| Compound | Symmetry | System | Theory | Result |
|---|---|---|---|---|
| KCuSeBr6 | #5 | - | r2SCAN+rVV10 | hole effective mass along [100] 9.6 mₑ; hole effective mass along b 9.9 mₑ; effective hole mass along the ab-plane normal 25 mₑ |
| Hf(CN2)2 | Pbcn | at 300 K | r2SCAN | v_median of heat-carrying phonons 2.2 km/s |
| NaSnBrF2 | #11 | - | r2SCAN | energy above the convex hull 11 meV/atom; cohesive energy 3.66 eV per atom; D_calc 4.17 g/cm3; ΔE_f with SOC -2.169 eV per atom |
| Sr2Pt3AgSb4 | #21 | K_Sr defect, 1 in 6 | OFR2 | mean density of states in a window of roughly ±0.4 eV centred on E_F 0.407 states/eV per atom |
| As2O5 | P212121 | - | r2SCAN | electron–LO-phonon coupling constant α_e 1.63; E_b (electron polaron) 125 meV; polaron mass for electrons 0.56 mₑ; α_h 7.17; mean energy of the longitudinal polar phonons 75 meV |
| Na2HF | #166 | - | r2SCAN | n-type DOS effective mass 0.57 mₑ; conduction band effective density of states N_c at room temperature 1.1e+19 per cm³; effective mass of holes 2.0 mₑ; hole DOS effective mass 7.7 mₑ; effective density of states in the valence band at room temperature 5.4e+20 per cm³ |
| BaUO2(PO4)F | #14 | - | r2SCAN | energy above the convex hull 0.0 meV/atom; cohesive energy 6.12 eV per atom; D_calc 5.72 g/cm3; ΔE_f with SOC -3.244 eV per atom |
| Tl2MoO4 | C2 | - | r2SCAN | vibrational contribution to the free energy at 50 K 48 meV/atom; vibrational contribution to the free energy at 100 K 41 meV/atom; vibrational contribution to the free energy at 200 K 16 meV/atom; vibrational contribution to the free energy at 298 K -18 meV/atom; vibrational contribution to the free energy at 600 K -161 meV/atom; vibrational contribution to the free energy at 1000 K -407 meV/atom |
| Ba2HoSbO6 | Fm-3m | electrons | HSE06 | peak relaxation-time-normalized power factor at room temperature with S at least 100 μV K⁻¹ in absolute value 2.5 ×10¹⁰ W/(m K² s); peak relaxation-time-normalized power factor at 600 K with S at least 100 μV K⁻¹ in absolute value 7.1 ×10¹⁰ W/(m K² s); peak relaxation-time-normalized power factor at 900 K with S at least 100 μV K⁻¹ in absolute value 35 ×10¹⁰ W/(m K² s) |
| BiCrSe3 | #11 | at 600 K | r2SCAN+rVV10 | cutoff frequency for 50% of the phonon heat transport in 100 nm grains 38 1/cm; cutoff frequency for 90% of the phonon heat transport in 100 nm grains 103 1/cm |
| dilute alloy of Na in Ag | - | - | r2SCAN | concentration coefficient of the stacking fault energy (SFE) -0.945 mJ/m² per at.%; stacking fault energy of the pure metal 18.212 mJ/m²; ΔV per solute atom 3.806 Å3 |
| ZrNbNiSi2 | #12 | - | r2SCAN | Re ε_r at 633 nm wavelength 6.2; imaginary part of the dielectric constant at a wavelength of 633 nm 19 |
| Ag8Pd | #164 | - | r2SCAN | V/N 17.0 Å^3/atom |
| Y3NbN4 | #65 | - | r2SCAN | N(E_F) 0.23 per eV per atom |
| Ca3MgFe2(CO3)6 | #2 | at 300 K | r2SCAN+U | κ_L ∥ a (within one 100 nm grain) 3.6 W m⁻¹ K⁻¹; intragranular κ_lat along the b axis (grain size 100 nm) 3.5 W m⁻¹ K⁻¹; lattice thermal conductivity along the c axis within a single 100 nm grain 2.6 W m⁻¹ K⁻¹ |
| Cr(SO4)2 | C2/m | - | r2SCAN+U+rVV10 | principal EFG component V_zz at the Cr site -4.48 ×10²¹ V/m²; asymmetry parameter of the electric field gradient at Cr 0.57; magnitude of the Cr quadrupole coupling constant 16.3 MHz; highest ν_NQR(Cr) 8.56 MHz; principal EFG component V_zz at the S site -5.18 ×10²¹ V/m²; asymmetry parameter of the electric field gradient at S 0.04 |